First-principles data

According to HSE12, SrAu5 in P6/mmm, no. 191 has a unit cell volume (Z = 1) of 128.9 Å³.
According to r²SCAN+rVV10, InTeCl in P63mc has a unit cell volume of 184.8 Å³ and a number of formula units Z of 2.
At the PET-MAD-S 1.6 (machine-learned potential) level, hafnium(IV) sulfide (HfS2) in P42/nmc, no. 137 shows a unit cell volume of 123.7 Å³ and a number of formula units Z of 2.
According to DFT-PBE, YFe2Sb2 in I4/mmm, no. 139 has a unit cell volume (10 atoms) of 208.9 Å³.
At the rev-vdW-DF2 level, InGaTe5 in Cmc21, no. 36 shows a unit cell volume of 933.1 Å³ and a number of atoms in the cell of 28.
According to DFT (r2SCAN), SrCa2Cd in P4mm has a unit cell volume (4 atoms) of 153.2 Å³.
According to DFT (r2SCAN), Sr2AgHg in Amm2, no. 38 has a unit cell volume of 261.0 Å³, a number of formula units Z of 2 and a volume per atom of 32.62 Å³.
At the PET-OMat-S (machine-learned potential) level, tetragonal rutile tin(IV) oxide shows a unit cell volume of 75.76 Å³ and a number of formula units Z of 2.
At the DFT-PBEsol level, Li24NiZn7P4 in P3m1, no. 156 shows a unit cell volume of 486.0 Å³ and a number of formula units Z of 1.
According to DFT (r2SCAN), CaTi2Nb4N10 in P21/m, no. 11 has a unit cell volume of 412.1 Å³, a number of formula units Z of 2 and a volume per atom of 12.12 Å³.
At the DFT (r2SCAN) level, rutile NbO2 in P42/mnm shows a unit cell volume of 70.62 Å³ and a number of formula units Z of 2.
According to r²SCAN+rVV10, Sb2Se3 in C2/m has a unit cell volume of 555.2 Å³, a number of atoms in the cell of 20 and a volume per atom of 27.76 Å³.
At the r²SCAN+rVV10 level, AlGeBi in R-3m, no. 166 shows a unit cell volume (hexagonal axes, Z = 6) of 493.6 Å³.
At the DFT (r2SCAN) level, In2ZnN in Cmcm, no. 63 shows a unit cell volume (Z = 4) of 270.6 Å³.
At the DFT (r2SCAN) level, SrPtTeO6 in P312 shows a unit cell volume of 127.8 Å³ and a number of atoms in the cell of 9.
At the PET-MAD-S 1.6 (machine-learned potential) level, FrCs3H4O4 in P1 shows a unit cell volume of 226.2 Å³ and a number of formula units Z of 1.